{"formula": "InOBr", "sg": "#59", "xc": "r²SCAN", "total spin moment [μB per formula unit]": 0.00}